First-principles data

- InGaS₃ (Cmc2₁): r2SCAN+D3(BJ) longest distance from S to its first shell of neighbours 2.676 Å